Computed values

Ge2Se3(01-111) surface in R-3m, #166 (Se-terminated, with Ge beneath) was studied in r2SCAN+rVV10, where its vacuum work function equals 5.2 eV.
Within ωB97X, kesterite AZTS is found to have a computed widest band gap in the vicinity of the Fermi level of 6.157 eV and a computed E_gap (HOMO-LUMO) of 6.157 eV.
Au3Pd4Pt in I4/mmm, #139 was studied in r²SCAN, where its total magnetic moment per atom equals 0.1 μB per atom.
Within r²SCAN, BaErCuS3 in Cmcm (remark: without LO-TO splitting) is found to have a top zone-centre optical mode of 324 1/cm.
Within r²SCAN, omega-elemental iron is found to have a plasma energy ħω_p of 6.75 eV, an RMS Fermi velocity of 5.67 ×10⁵ m/s, a ρ0 × λ of 7.61 ×10⁻¹⁶ Ω m², a lowest Drude plasma frequency of 6.35 eV, a maximum plasma energy ħω_p of 7.48 eV and a ρ × λ (best axis) of 6.31 ×10⁻¹⁶ Ω m². Measurements on Fe (Im-3m) find a plasma energy of 3.94 eV (from infrared Drude fit, optical).
Within r²SCAN, Mg7Ga2Al2 in C2/m is found to have a 4s orbital population per Ga atom (occupied states) of 1.5, a gallium 4s band centre (filled states only, Fermi level at zero) of -6.26 eV, a 4p orbital population per Ga atom (occupied states) of 3.2, a gallium 4p band centre (filled states only, Fermi level at zero) of -3.16 eV, a 3p orbital population per Al atom (occupied states) of 2.8 and an aluminum 3p band centre (filled states only, Fermi level at zero) of -3.17 eV.
BiInF6 in R-3 was studied in r²SCAN, where its lowest zone-center optical phonon frequency (negative if imaginary) equals 88.11 1/cm, its mean high-frequency relative permittivity equals 2.491, its orientationally averaged refractive index in the long-wavelength limit equals 1.578 and its double refraction (ne − no) equals 0.031.
RuSrZn3 in C2/m, #12 was studied in r²SCAN, where its real part of the dielectric constant at a wavelength of 633 nm equals 0.93 and its Im(ε) at 633 nm equals 16.
BeGe2Y3(001) surface in Pnma, #62 was studied in r2SCAN+rVV10, where its vacuum work function equals 3.5 eV.
GeSiV in P3_212, #153 was studied in r²SCAN, where its saturation magnetization equals 0.086 T and its P(EF) equals 26 %.
Within r2SCAN+U, FrCoTaO2F4 in C2 is found to have a total magnetic moment per atom of 0.0 μB per atom.
Within r2SCAN+rVV10, monolayer InSe on Sc(0001) (remark: the sheet didn't stay whole) is found to have a work per unit area to rigidly separate the interface of 6.73 J/m², a height of the monolayer above the substrate surface of 1.46 Å, a WF of the contact of 3.61 eV and a shift of the vacuum level caused by the 2D overlayer of 1.46 eV.
BaSrCa2In4 in R-3m was studied in r²SCAN, where its partial DOS of Ba 5d states at EF per eV and Ba atom equals 0.37, its partial DOS of Sr 4d states at EF per eV and Sr atom equals 0.26, its partial DOS of Ca 3d states at EF per eV and Ca atom equals 0.35, its partial DOS of In 5s states at EF per eV and In atom equals 0.049 and its partial DOS of In 5p states at EF per eV and In atom equals 0.51.
NdSb (neodymium monoantimonide) in P4/mmm, #123 was studied in r2SCAN+rVV10, where its N(EF) equals 0.30 per eV per atom.
Within HSE06, MgSn2Y3 in P4/mmm, #123 is found to have a formation energy per atom of -0.5 eV per atom.
CeCs2Se4Sn in P2/m, #10 was studied in r2SCAN+rVV10, where its average volume of cesium atoms by Bader partitioning equals 38.3 Å^3, its average volume of cerium atoms by Bader partitioning equals 20.2 Å^3, its average volume of tin atoms by Bader partitioning equals 24.1 Å^3 and its average volume of selenium atoms by Bader partitioning equals 37.0 Å^3.